1. CeCs2ScSe4 (No. 164): r²SCAN+rVV10 Se 4p orbital occupancy per atom 4.9, Se 4p-band center vs. VBM (occupied states) -2.93 eV
2. C8H16N2O8S2 (No. 2): r²SCAN+rVV10 shifted to the HSE06 gap long-wavelength index of refraction 1.67, optical dielectric constant 2.78, refractive index at 589 nm 1.69, long-wavelength birefringence 0.059, Δn at 589 nm 0.060, V_d 51
3. CaMnO8Te2 (No. 12): optB88-vdW mean atomic volume 14.1 Å³/atom
4. Ca2O7SrZr2 (No. 139): DFT (PBEsol) (remark: doubtful: two programs disagree under PBEsol) formation energy -3.21 eV atom⁻¹
5. Cd3BeTe4 (P-43m), I on Te's site: r²SCAN+rVV10 with HSE06 band edges ε(+/-) − E_v 1.91 eV, E_c − ε(+/-) 0.19 eV
6. O4VW (No. 60): r²SCAN+U mean atomic volume 10.6 Å³/atom
7. P63/mmc Mg(10-10) on F-43m GaSb(110): r²SCAN+rVV10 (remark: this method failed a lab check: work of separation) work of interfacial separation 0.997 J/m2
8. Ca2IrSi2 (No. 12): r2SCAN meta-GGA reflectance at a wavelength of 450 nm 44 %, reflectance at a wavelength of 550 nm 43 %, reflectance at a wavelength of 633 nm 43 %, reflectance at a wavelength of 650 nm 43 %
9. LiMnO4V (No. 63): r²SCAN+U shear modulus G 48 GPa, modulus of elasticity 125 GPa
10. Ba2HfS4 (No. 139): r²SCAN+rVV10 shifted to the HSE06 gap long-wavelength index of refraction 2.47, optical dielectric constant 6.11, refractive index at 589 nm 2.68, long-wavelength birefringence 0.031, Δn at 589 nm 0.038, direct absorption edge (α = 1 μm⁻¹) 1.91 eV
11. AgPd3Ti2 (No. 99): r2SCAN meta-GGA CIE L* 76, redness (a*) -1, CIE b* 0.00, CIELAB chroma 1
12. IrLi4O4 (No. 87): SevenNet-l3i5 (machine-learned potential) (remark: not the ground state) lowest optical phonon frequency at Γ (imaginary shown as negative) -251.2 cm^-1
13. Ca3Ir2Ge4 (C2/m): DFT (PBEsol) (remark: without LO-TO splitting) top zone-centre optical mode 257 cm^-1
14. Fr2Na3LiP2 (Pm): DFT (PBEsol) formation energy -0.29 eV atom⁻¹
15. SrAgAsO4 (Cmcm), Ag vacancy: r²SCAN with HSE06 band edges (remark: further charges may be stable) ZPL energy for electron capture by the 0 charge state 1.96 eV, Franck–Condon relaxation energy on electron trapping by the 0 charge state 1.21 eV, mean phonon energy ħω for electron capture at q = 0 50 meV, lower-bound Huang-Rhys factor for capture of an electron by the defect with charge 0 24.3, configuration-coordinate crossing-point barrier for electron capture by the 0 charge state 0.11 eV, emission peak energy for radiative electron capture in charge state 0 0.75 eV
16. WMoS4 (Amm2): r²SCAN with spin–orbit coupling (remark: The undoped crystal's own electrons and holes change the coefficient by 10 μV/K or more up to 10¹⁸ per cm³ at 900 K, and the second set's often at heavier doping and lower temperature too. Those values hang on the gap, and on giving electrons and holes the same relaxation time. r2SCAN usually makes a gap too narrow. HSE06 gives these bands a gap of 1.49 eV) relaxation-time-normalized electrical conductivity of the undoped crystal parallel to the a axis at 600 K 0.00023 ×10¹⁸ per Ω m s, relaxation-time-normalized electrical conductivity of the undoped crystal parallel to the a axis at 900 K 0.015 ×10¹⁸ per Ω m s, b-axis electrical conductivity per relaxation time σ/τ of the undoped material at 600 K 0.00016 ×10¹⁸ per Ω m s, b-axis electrical conductivity per relaxation time σ/τ of the undoped material at 900 K 0.0098 ×10¹⁸ per Ω m s, σ_c/τ (undoped, 600 K) 0.00021 ×10¹⁸ per Ω m s, σ_c/τ (undoped, 900 K) 0.013 ×10¹⁸ per Ω m s